Simulation summary

Calculations on Al0.6Si0.4OxNy glass (N/(N+O) = 0.5) with r²SCAN+rVV10 (remark: a learned potential made the glass) yield an electronic dielectric constant of 3.42 and a static permittivity ε_s of 8.71.
With r²SCAN+rVV10, we obtain for a-Hf–Al–La–Zr–O (15 at.% Hf, 7.9 at.% Al, 6.8 at.% La, 6.1 at.% Zr and 64.2 at.% O) (remark: a learned potential made the glass) an electronic dielectric constant of 4.14 and a static permittivity ε_s of 20.1.
Calculations on an amorphous solid of 25.8% H, 43.4% N, 30.8% Si by atoms, at 2.3 g/cm³ with r²SCAN+rVV10 (remark: a learned potential made the glass) yield an electronic dielectric constant of 3.55 and a static permittivity ε_s of 6.42.
With r²SCAN+rVV10, we obtain for Zn0.42Zr0.3In0.28O1.44 glass (remark: a learned potential made the glass) an electronic dielectric constant of 4.37 and a static permittivity ε_s of 17.5.
Calculations on Al0.57Ti0.29Hf0.14O1.715 glass with r²SCAN+rVV10 (remark: a learned potential made the glass) yield an electronic dielectric constant of 3.86 and a static permittivity ε_s of 15.0.
With r²SCAN+rVV10, we obtain for Si0.65Y0.24Al0.11O1.825 glass (remark: a learned potential made the glass) an electronic dielectric constant of 2.64 and a static permittivity ε_s of 7.27.
Calculations on amorphous As29Ge28Se43 with r²SCAN+rVV10 (remark: a learned potential made the glass) yield an electronic dielectric constant of 9.39 and a static permittivity ε_s of 13.4.
Calculations on Bi0.63Nb0.25Al0.12O1.75 glass with r²SCAN+rVV10 (remark: a learned potential made the glass) yield an electronic dielectric constant of 4.75 and a static permittivity ε_s of 28.6.
Calculations on Si0.55B0.24P0.21O1.985 glass with r²SCAN+rVV10 (remark: a learned potential made the glass; the cells have voids) yield an electronic dielectric constant of 2.18 and a static permittivity ε_s of 3.92.